Computed values

InTaSe₂ in P-6m2 by r²SCAN+rVV10 (remark: with most of the surface rearranged) → Wulff shape elongation 1, particle flatness (Wulff model) 1.905, weighted surface energy of the Wulff shape 0.61 J/m^2, formation energy of a 5 nm nanoparticle -0.623 eV atom⁻¹
BaCr₂O₄ in Pmmn by r2SCAN → Wulff shape elongation 1.03, particle flatness (Wulff model) 1.06, surface area fraction of the dominant form on the equilibrium crystal shape 33 %, weighted surface energy of the Wulff shape 1.15 J/m^2, formation energy of a 5 nm nanoparticle -2.505 eV atom⁻¹, sphericity of the Wulff shape 0.922
KBa₂Bi₃O₉ in P-3m1 by r2SCAN → Wulff shape elongation 1, particle flatness (Wulff model) 1.055, surface area fraction of the dominant form on the equilibrium crystal shape 16 %, weighted surface energy of the Wulff shape 0.78 J/m^2, formation energy of a 5 nm nanoparticle -1.676 eV atom⁻¹, sphericity of the Wulff shape 0.96